cubic mercury(II) telluride (space group F-43m); r²SCAN (remark: doubtful: two programs disagree under PBEsol); mean linear thermal expansion coefficient at 300 K 6.869 10⁻⁶/K; vs observed: linear thermal expansion coefficient 4 10⁻⁶/K